First-principles data

Mg8ZnN6 (space group P-1) / HSE06 / computed E_g: 2.46 eV